Calculated properties

At the DFT-r2SCAN level, praseodymium oxybromide (P4/nmm) shows an electron–LO-phonon coupling constant α_e of 2.74, a polaronic binding energy of a conduction electron of 106 meV, a polaron mass for electrons of 1.4 m₀ and a ⟨ħω_LO⟩ of 37 meV.
According to r2SCAN+rVV10 and r2SCAN, GeSi₂As₃ (C2/m) has an electron–LO-phonon coupling constant α_e of 0.081, a polaronic binding energy of a conduction electron of 2.5 meV, a polaron mass for electrons of 0.40 m₀, a Fröhlich α (holes) of 0.138, a h⁺ polaron binding energy of 4.5 meV and an effective mass of the hole polaron of 0.49 m₀.
At the r2SCAN+rVV10 and r2SCAN level, Ca3GeSe4 (Pmm2) shows an electron–LO-phonon coupling constant α_e of 1.66, a polaronic binding energy of a conduction electron of 37 meV, a Fröhlich α (holes) of 2.83, a h⁺ polaron binding energy of 65 meV and a ⟨ħω_LO⟩ of 22 meV.
According to DFT-r2SCAN, lanthanum niobate (P2/c) has an electron–LO-phonon coupling constant α_e of 3.30, a polaronic binding energy of a conduction electron of 238 meV, a polaron mass for electrons of 4.1 m₀, a Fröhlich α (holes) of 3.47, a h⁺ polaron binding energy of 250 meV and an effective mass of the hole polaron of 4.7 m₀.
According to DFT-r2SCAN, cuprous oxide (Fd3̄m) has an electron–LO-phonon coupling constant α_e of 0.168, a polaronic binding energy of a conduction electron of 10 meV, a polaron mass for electrons of 1.1 m₀, a Fröhlich α (holes) of 0.204, a h⁺ polaron binding energy of 12 meV and an effective mass of the hole polaron of 1.7 m₀.
According to DFT-r2SCAN, potassium orthonitrate (Pnma) has an electron–LO-phonon coupling constant α_e of 3.74, a polaronic binding energy of a conduction electron of 167 meV, a polaron mass for electrons of 1.3 m₀ and a ⟨ħω_LO⟩ of 42 meV.
At the DFT-r2SCAN level, Sr₆YGa(BO₃)₆ (R3̄) shows an electron–LO-phonon coupling constant α_e of 2.78, a polaronic binding energy of a conduction electron of 162 meV, a polaron mass for electrons of 0.95 m₀, a Fröhlich α (holes) of 14.6 and a ⟨ħω_LO⟩ of 56 meV.
At the DFT-r2SCAN level, CsLi₂(OH)₃ (P2₁/m) shows an electron–LO-phonon coupling constant α_e of 3.46, a polaronic binding energy of a conduction electron of 166 meV, a polaron mass for electrons of 1.1 m₀, a Fröhlich α (holes) of 10.1 and a ⟨ħω_LO⟩ of 46 meV.
At the r2SCAN+rVV10 and r2SCAN level, Sr₃Te₂Se (P3̄m1) shows an electron–LO-phonon coupling constant α_e of 1.50, a polaronic binding energy of a conduction electron of 34 meV, a polaron mass for electrons of 0.50 m₀, a Fröhlich α (holes) of 1.76, a h⁺ polaron binding energy of 40 meV and an effective mass of the hole polaron of 0.83 m₀.
According to DFT-r2SCAN, LiSr₄B₃N₆ (Im3̄m) has an electron–LO-phonon coupling constant α_e of 3.66, a polaronic binding energy of a conduction electron of 120 meV, a polaron mass for electrons of 0.88 m₀, a Fröhlich α (holes) of 5.30, a h⁺ polaron binding energy of 178 meV and an effective mass of the hole polaron of 3.9 m₀.
According to DFT-r2SCAN, Ca(PF₆)F (P1̄) has an electron–LO-phonon coupling constant α_e of 4.49, a polaronic binding energy of a conduction electron of 251 meV, a polaron mass for electrons of 2.0 m₀, a Fröhlich α (holes) of 37.1 and a ⟨ħω_LO⟩ of 52 meV.
According to DFT-r2SCAN, RbCO₂N₄ (C2/c) has an electron–LO-phonon coupling constant α_e of 15.3 and a ⟨ħω_LO⟩ of 23 meV.
According to DFT-r2SCAN, Li₆MoN₄ (P4₂/nmc) has an electron–LO-phonon coupling constant α_e of 2.00, a polaronic binding energy of a conduction electron of 174 meV, a polaron mass for electrons of 2.9 m₀, a Fröhlich α (holes) of 1.96, a h⁺ polaron binding energy of 169 meV and an effective mass of the hole polaron of 2.7 m₀.
According to DFT-r2SCAN, Ba₃Al₁₀GeO₂₀ (C2/m) has an electron–LO-phonon coupling constant α_e of 2.43, a polaronic binding energy of a conduction electron of 147 meV, a polaron mass for electrons of 0.68 m₀, a Fröhlich α (holes) of 7.53 and a ⟨ħω_LO⟩ of 59 meV.
At the r2SCAN+rVV10 and r2SCAN level, Ba2Cu2ThSe5 (C2/m) shows an electron–LO-phonon coupling constant α_e of 1.34, a polaronic binding energy of a conduction electron of 28 meV, a polaron mass for electrons of 0.66 m₀, a Fröhlich α (holes) of 1.66, a h⁺ polaron binding energy of 34 meV and an effective mass of the hole polaron of 1.0 m₀.